Computed values

r2SCAN with spin–orbit coupling predicts that TlIF6 in R-3m has a valence-band spin splitting of 0.00 meV, a valence-band spin-splitting coefficient α of 0.00 eV Å, a CB spin splitting of 0.00 meV and a CB spin-splitting coefficient α of 0.00 eV Å.

r2SCAN with spin–orbit coupling gives ZnBeS2 in Pmc21 a valence-band spin splitting of 0.00 meV and a CB spin splitting of 0.00 meV.

r2SCAN with spin–orbit coupling predicts that barium aluminum phosphide (Ba3AlP3) in P2_1/c has a valence-band spin splitting of 0.00 meV, a valence-band spin-splitting coefficient α of 0.00 eV Å, a CB spin splitting of 0.00 meV and a CB spin-splitting coefficient α of 0.00 eV Å.

r2SCAN with spin–orbit coupling predicts that Rb2(AsF6)Br in C2/m has a valence-band spin splitting of 0.00 meV, a valence-band spin-splitting coefficient α of 0.00 eV Å, a CB spin splitting of 0.00 meV and a CB spin-splitting coefficient α of 0.00 eV Å.

r2SCAN with spin–orbit coupling gives C14H14N12O6Zn in P-1 a valence-band spin splitting of 0.00 meV, a valence-band spin-splitting coefficient α of 0.00 eV Å, a CB spin splitting of 0.00 meV and a CB spin-splitting coefficient α of 0.00 eV Å.

r2SCAN with spin–orbit coupling predicts that Na2UGeO6 in P42/m has a valence-band spin splitting of 0.00 meV, a valence-band spin-splitting coefficient α of 0.00 eV Å, a CB spin splitting of 0.00 meV and a CB spin-splitting coefficient α of 0.00 eV Å.

r2SCAN with spin–orbit coupling gives Tutton salt Tl2Mg(SO4)2·6H2O a valence-band spin splitting of 0.00 meV, a valence-band spin-splitting coefficient α of 0.00 eV Å, a CB spin splitting of 0.00 meV and a CB spin-splitting coefficient α of 0.00 eV Å.

r2SCAN with spin–orbit coupling gives NH3SO3 in Pbca a valence-band spin splitting of 0.00 meV, a valence-band spin-splitting coefficient α of 0.00 eV Å, a CB spin splitting of 0.00 meV and a CB spin-splitting coefficient α of 0.00 eV Å.